r²SCAN+SOC run on BaAs2 (space group Pc, No. 7) (remark: The undoped crystal's own electrons and holes change the coefficient by 10 μV/K or more up to 10¹⁹ per cm³ at 600 K and up to 10²⁰ at 900 K, and the second set's often at heavier doping and lower temperature too. Those values, of which some even have their sign reversed, hang on the gap, and on giving electrons and holes the same relaxation time. r2SCAN usually makes a gap too narrow. HSE06 gives these bands a gap of 0.82 eV) finished: intrinsic charge-carrier density (n_i, 300 K) = 1.9e+15 cm^-3, intrinsic charge-carrier density (n_i, 600 K) = 1e+18 cm^-3, intrinsic charge-carrier density (n_i, 900 K) = 1.1e+19 cm^-3
r²SCAN+SOC run on CoSc7Br12 (space group R-3, No. 148) (remark: The undoped crystal's own electrons and holes change the coefficient by 10 μV/K or more up to 10¹⁹ per cm³ at 300 K, up to 10²¹ at 600 K and up to 10²¹ at 900 K, and the second set's often at heavier doping and lower temperature too. Those values hang on the gap, and on giving electrons and holes the same relaxation time. r2SCAN usually makes a gap too narrow. HSE06 gives these bands a gap of 0.64 eV) finished: intrinsic charge-carrier density (n_i, 300 K) = 1.2e+19 cm^-3, intrinsic charge-carrier density (n_i, 600 K) = 2.2e+20 cm^-3, intrinsic charge-carrier density (n_i, 900 K) = 6.2e+20 cm^-3
HSE06+SOC run on anti-K2NiF4-type Ca4As2O finished: intrinsic charge-carrier density (n_i, 900 K) = 4e+14 cm^-3
r²SCAN+SOC run on beta-sodium disulfide finished: intrinsic charge-carrier density (n_i, 900 K) = 9.3e+15 cm^-3
HSE06+SOC run on Ba2Cu2HfSe5 (space group C2/m, No. 12) finished: intrinsic charge-carrier density (n_i, 600 K) = 5.7e+16 cm^-3, intrinsic charge-carrier density (n_i, 900 K) = 1.2e+18 cm^-3
r²SCAN+SOC run on WMoS4 (space group Cmm2, No. 35) (remark: The undoped crystal's own electrons and holes change the coefficient by 10 μV/K or more up to 10¹⁸ per cm³ at 900 K, and the second set's often at heavier doping and lower temperature too. Those values hang on the gap, and on giving electrons and holes the same relaxation time. r2SCAN usually makes a gap too narrow. HSE06 gives these bands a gap of 1.49 eV) finished: intrinsic charge-carrier density (n_i, 600 K) = 3.1e+15 cm^-3, intrinsic charge-carrier density (n_i, 900 K) = 2e+17 cm^-3
r²SCAN+SOC run on bismuth copper oxyselenide (BiCuOSe) (space group P4/nmm, No. 129) (remark: The undoped crystal's own electrons and holes change the coefficient by 10 μV/K or more up to 10¹⁸ per cm³ at 300 K, up to 10²⁰ at 600 K and up to 10²⁰ at 900 K, and the second set's often at heavier doping and lower temperature too. Those values, of which some even have their sign reversed, hang on the gap, and on giving electrons and holes the same relaxation time. r2SCAN usually makes a gap too narrow. HSE06 gives these bands a gap of 0.72 eV) finished: intrinsic charge-carrier density (n_i, 300 K) = 2.4e+17 cm^-3, intrinsic charge-carrier density (n_i, 600 K) = 7.8e+18 cm^-3, intrinsic charge-carrier density (n_i, 900 K) = 3.5e+19 cm^-3
HSE06+SOC run on Sb4SiTe7 (space group P-3m1, No. 164) finished: intrinsic charge-carrier density (n_i, 300 K) = 1.8e+17 cm^-3, intrinsic charge-carrier density (n_i, 600 K) = 2.8e+18 cm^-3, intrinsic charge-carrier density (n_i, 900 K) = 1.4e+19 cm^-3
r²SCAN+SOC run on LiGaRh4O8 (space group F-43m) (remark: The undoped crystal's own electrons and holes change the coefficient by 10 μV/K or more up to 10¹⁹ per cm³ at 900 K, and the second set's often at heavier doping and lower temperature too. Those values, of which some even have their sign reversed, hang on the gap, and on giving electrons and holes the same relaxation time. r2SCAN usually makes a gap too narrow. HSE06 gives these bands a gap of 2.67 eV; The holes are so heavy that they may hop rather than move in bands, which the calculation assumes) finished: intrinsic charge-carrier density (n_i, 900 K) = 4.8e+17 cm^-3
HSE06+SOC run on HgBeTe2 (space group I-42d) finished: intrinsic charge-carrier density (n_i, 900 K) = 2.7e+15 cm^-3
r²SCAN+SOC run on chalcopyrite-type BeSiP2 finished: intrinsic charge-carrier density (n_i, 900 K) = 1.7e+16 cm^-3
r²SCAN+SOC run on CdZnGe2P4 (space group I-4, No. 82) finished: intrinsic charge-carrier density (n_i, 900 K) = 1.7e+16 cm^-3
HSE06+SOC run on rock salt tin monosulfide (space group Fm-3m, No. 225) finished: intrinsic charge-carrier density (n_i, 300 K) = 1.3e+18 cm^-3, intrinsic charge-carrier density (n_i, 600 K) = 1.2e+19 cm^-3, intrinsic charge-carrier density (n_i, 900 K) = 3.1e+19 cm^-3
HSE06+SOC run on hexagonal palladium silicide finished: intrinsic charge-carrier density (n_i, 300 K) = 2.3e+21 cm^-3, intrinsic charge-carrier density (n_i, 600 K) = 2.4e+21 cm^-3, intrinsic charge-carrier density (n_i, 900 K) = 2.4e+21 cm^-3
r²SCAN+SOC run on beta-Sr2GeN2 (remark: The undoped crystal's own electrons and holes change the coefficient by 10 μV/K or more up to 10²⁰ per cm³ at 300 K, up to 10²⁰ at 600 K and up to 10²⁰ at 900 K, and the second set's often at heavier doping and lower temperature too. Those values, of which some even have their sign reversed, hang on the overlap, and on giving electrons and holes the same relaxation time. r2SCAN can close a real gap. HSE06 gives these bands a gap of 0.01 eV) finished: intrinsic charge-carrier density (n_i, 300 K) = 3.7e+19 cm^-3, intrinsic charge-carrier density (n_i, 600 K) = 9.1e+19 cm^-3, intrinsic charge-carrier density (n_i, 900 K) = 1.6e+20 cm^-3
HSE06+SOC run on SrSbSe2F (space group P4/nmm) finished: intrinsic charge-carrier density (n_i, 300 K) = 3.4e+18 cm^-3, intrinsic charge-carrier density (n_i, 600 K) = 1.4e+19 cm^-3, intrinsic charge-carrier density (n_i, 900 K) = 3.1e+19 cm^-3
r²SCAN+SOC run on Bi3SeS3 (space group P2_1/m, No. 11) (remark: The undoped crystal's own electrons and holes change the coefficient by 10 μV/K or more up to 10²¹ per cm³ at 300 K, up to 10²¹ at 600 K and up to 10²¹ at 900 K, and the second set's often at heavier doping and lower temperature too. Those values, of which some even have their sign reversed, hang on the overlap, and on giving electrons and holes the same relaxation time. r2SCAN can close a real gap. HSE06 gives these bands no gap) finished: intrinsic charge-carrier density (n_i, 300 K) = 1.7e+21 cm^-3, intrinsic charge-carrier density (n_i, 600 K) = 1.7e+21 cm^-3, intrinsic charge-carrier density (n_i, 900 K) = 1.8e+21 cm^-3
r²SCAN+SOC run on WMo2Te4Se2 (space group P3m1, No. 156) (remark: The undoped crystal's own electrons and holes change the coefficient by 10 μV/K or more up to 10¹⁹ per cm³ at 600 K and up to 10²⁰ at 900 K, and the second set's often at heavier doping and lower temperature too. Those values, of which some even have their sign reversed, hang on the gap, and on giving electrons and holes the same relaxation time. r2SCAN usually makes a gap too narrow. HSE06 gives these bands a gap of 0.71 eV) finished: intrinsic charge-carrier density (n_i, 300 K) = 2.6e+15 cm^-3, intrinsic charge-carrier density (n_i, 600 K) = 8.1e+17 cm^-3, intrinsic charge-carrier density (n_i, 900 K) = 7.6e+18 cm^-3
HSE06+SOC run on beta-gallium selenide (space group P6_3/mmc, No. 194) finished: intrinsic charge-carrier density (n_i, 900 K) = 6.3e+14 cm^-3
HSE06+SOC run on InSbS4 (space group P2/m, No. 10) finished: intrinsic charge-carrier density (n_i, 600 K) = 1.8e+15 cm^-3, intrinsic charge-carrier density (n_i, 900 K) = 1.5e+17 cm^-3
HSE06+SOC run on TeSe2 (space group R-3m) finished: intrinsic charge-carrier density (n_i, 300 K) = 4.8e+16 cm^-3, intrinsic charge-carrier density (n_i, 600 K) = 1.9e+18 cm^-3, intrinsic charge-carrier density (n_i, 900 K) = 9.3e+18 cm^-3
HSE06+SOC run on BeSiAsP (space group I2_12_12_1, No. 24) finished: intrinsic charge-carrier density (n_i, 900 K) = 5.3e+15 cm^-3
r²SCAN+SOC run on IrSbTe (space group P2_13, No. 198) (remark: The undoped crystal's own electrons and holes change the coefficient by 10 μV/K or more up to 10¹⁸ per cm³ at 900 K, and the second set's often at heavier doping and lower temperature too. Those values hang on the gap, and on giving electrons and holes the same relaxation time. r2SCAN usually makes a gap too narrow. HSE06 gives these bands a gap of 1.22 eV) finished: intrinsic charge-carrier density (n_i, 600 K) = 2.1e+16 cm^-3, intrinsic charge-carrier density (n_i, 900 K) = 8.2e+17 cm^-3
r²SCAN+SOC run on AgSnSbS4 (space group Imma, No. 74) (remark: The undoped crystal's own electrons and holes change the coefficient by 10 μV/K or more up to 10²⁰ per cm³ at 300 K, up to 10²⁰ at 600 K and up to 10²¹ at 900 K, and the second set's often at heavier doping and lower temperature too. Those values, of which some even have their sign reversed, hang on the gap, and on giving electrons and holes the same relaxation time. r2SCAN usually makes a gap too narrow. HSE06 gives these bands a gap of 0.43 eV) finished: intrinsic charge-carrier density (n_i, 300 K) = 8.5e+18 cm^-3, intrinsic charge-carrier density (n_i, 600 K) = 4.1e+19 cm^-3, intrinsic charge-carrier density (n_i, 900 K) = 9.9e+19 cm^-3
HSE06+SOC run on lanthanum aluminum germanide (LaAlGe) (space group I4_1md, No. 109) finished: intrinsic charge-carrier density (n_i, 300 K) = 7.1e+19 cm^-3, intrinsic charge-carrier density (n_i, 600 K) = 1.4e+20 cm^-3, intrinsic charge-carrier density (n_i, 900 K) = 2.6e+20 cm^-3
HSE06+SOC run on In4GeS3 (space group I4/mmm) finished: intrinsic charge-carrier density (n_i, 300 K) = 4.2e+21 cm^-3, intrinsic charge-carrier density (n_i, 600 K) = 4.3e+21 cm^-3, intrinsic charge-carrier density (n_i, 900 K) = 4.3e+21 cm^-3
r²SCAN+SOC run on Ag2HgSiS4 (space group Pmn2_1, No. 31) (remark: The undoped crystal's own electrons and holes change the coefficient by 10 μV/K or more up to 10¹⁸ per cm³ at 900 K, and the second set's often at heavier doping and lower temperature too. Those values hang on the gap, and on giving electrons and holes the same relaxation time. r2SCAN usually makes a gap too narrow. HSE06 gives these bands a gap of 1.65 eV) finished: intrinsic charge-carrier density (n_i, 600 K) = 3.2e+15 cm^-3, intrinsic charge-carrier density (n_i, 900 K) = 1.4e+17 cm^-3
HSE06+SOC run on Nb2C (space group P-3m1) finished: intrinsic charge-carrier density (n_i, 300 K) = 1.1e+21 cm^-3, intrinsic charge-carrier density (n_i, 600 K) = 1.2e+21 cm^-3, intrinsic charge-carrier density (n_i, 900 K) = 1.3e+21 cm^-3
r²SCAN+SOC run on indium(III) telluride (In2Te3) (space group Imm2, No. 44) (remark: The undoped crystal's own electrons and holes change the coefficient by 10 μV/K or more up to 10¹⁸ per cm³ at 600 K and up to 10¹⁹ at 900 K, and the second set's often at heavier doping and lower temperature too. Those values, of which some even have their sign reversed, hang on the gap, and on giving electrons and holes the same relaxation time. r2SCAN usually makes a gap too narrow. HSE06 gives these bands a gap of 0.86 eV) finished: intrinsic charge-carrier density (n_i, 300 K) = 1.1e+14 cm^-3, intrinsic charge-carrier density (n_i, 600 K) = 9.4e+16 cm^-3, intrinsic charge-carrier density (n_i, 900 K) = 1.5e+18 cm^-3
r²SCAN+SOC run on Cu2AlBSe4 (space group I-4, No. 82) finished: intrinsic charge-carrier density (n_i, 900 K) = 1e+15 cm^-3
HSE06+SOC run on orthorhombic tungsten diphosphide finished: intrinsic charge-carrier density (n_i, 300 K) = 9.8e+20 cm^-3, intrinsic charge-carrier density (n_i, 600 K) = 9.9e+20 cm^-3, intrinsic charge-carrier density (n_i, 900 K) = 1e+21 cm^-3
r²SCAN+SOC run on PtGeSe4 (space group C2/m, No. 12) (remark: The undoped crystal's own electrons and holes change the coefficient by 10 μV/K or more up to 10¹⁸ per cm³ at 600 K and up to 10¹⁹ at 900 K, and the second set's often at heavier doping and lower temperature too. Those values hang on the gap, and on giving electrons and holes the same relaxation time. r2SCAN usually makes a gap too narrow. HSE06 gives these bands a gap of 0.94 eV) finished: intrinsic charge-carrier density (n_i, 600 K) = 2e+17 cm^-3, intrinsic charge-carrier density (n_i, 900 K) = 3.7e+18 cm^-3